DFT results

When CsCl-type AlIr is calculated with DFT-LDA, the conventional cell volume (Z = 1) is 26.25 Å³. When CdHgTe2 (P-4m2) is calculated with DFT (PBEsol), the unit cell volume is 137.7 Å³ and the number of formula units Z is 1. When FeIr3 (I4/mmm) is calculated with r2SCAN meta-GGA, the cell volume V (8 atoms) is 110.3 Å³ and the volume per atom is 13.79 Å³. When C6H10N2O2 (P-1) is calculated with r2SCAN+rVV10, the unit cell volume (Z = 2) is 317.6 Å³. We ran DFT (PBEsol) on VWB2 (Amm2) and found that its cell volume V (Z = 2) is 76.66 Å³ and its volume per atom is 9.582 Å³. When FeCoB (Fmmm) is calculated with r2SCAN meta-GGA, the volume of the unit cell (Z = 8) is 211.7 Å³. We ran DFT (PBEsol) on MgLa2ZrO6 (R3) and found that its cell volume V (hexagonal axes) is 392.4 Å³ and its number of formula units Z is 3. We ran AM05 on HfRuCuSi2 (I-4m2) and found that its unit-cell volume is 142.9 Å³ and its number of formula units Z is 2.